DFT results

## KMo2SbO8 (P-1)
r²SCAN results
ΔE_hull: 0.0 meV per atom
energy of cohesion: 5.15 eV/atom
D_calc: 4.29 g/cc
formation energy E_f calculated with spin–orbit coupling (SOC): -2.030 eV/atom

## Ac2RuO6 (P2_1/c)
r²SCAN results
ΔE_hull: 17 meV per atom
energy of cohesion: 5.92 eV/atom
D_calc: 7.68 g/cc
formation energy E_f calculated with spin–orbit coupling (SOC): -2.543 eV/atom

## Ba(NH3)2Br2 (R-3m)
r2SCAN+rVV10 results
ΔE_hull: 0.0 meV per atom
energy of cohesion: 3.60 eV/atom
D_calc: 3.53 g/cc

## nickel ultraphosphate (NiP4O11) (P-1)
r2SCAN+U results
ΔE_hull: 6 meV per atom
D_calc: 3.04 g/cc

## Gd2O2(CN2) (P63/mmc)
r²SCAN results
ΔE_hull: 0.0 meV per atom
energy of cohesion: 6.73 eV/atom
D_calc: 6.31 g/cc

## RbKOsF6 (P312)
r²SCAN results
ΔE_hull: 55 meV per atom
energy of cohesion: 4.13 eV/atom
D_calc: 3.89 g/cc
formation energy E_f calculated with spin–orbit coupling (SOC): -2.481 eV/atom

## NaPb2GaO6 (R3)
r²SCAN results
ΔE_hull: 21 meV per atom
energy of cohesion: 4.04 eV/atom
D_calc: 7.96 g/cc
formation energy E_f calculated with spin–orbit coupling (SOC): -1.333 eV/atom

## LiCu2O2 (Pnma)
r2SCAN+U results
ΔE_hull: 0.0 meV per atom
D_calc: 5.50 g/cc

## K2ZnGeBr6 (R3)
r2SCAN+rVV10 results
ΔE_hull: 60 meV per atom
energy of cohesion: 2.88 eV/atom
D_calc: 3.43 g/cc

## HgCdZnF6 (P-31c)
r²SCAN results
ΔE_hull: 53 meV per atom
energy of cohesion: 3.10 eV/atom
D_calc: 6.51 g/cc
formation energy E_f calculated with spin–orbit coupling (SOC): -2.172 eV/atom

## Rh2S3 (R-3)
r²SCAN results
ΔE_hull: 72 meV per atom
energy of cohesion: 4.50 eV/atom
D_calc: 5.77 g/cc
lab value: Rh2S3 (Pbcn): cohesive energy 4.61 eV per atom, density 6.4 g/cm³ (298 K)

## BiInTeO6 (P-31c)
r²SCAN results
ΔE_hull: 22 meV per atom
energy of cohesion: 4.07 eV/atom
D_calc: 7.32 g/cc
formation energy E_f calculated with spin–orbit coupling (SOC): -1.330 eV/atom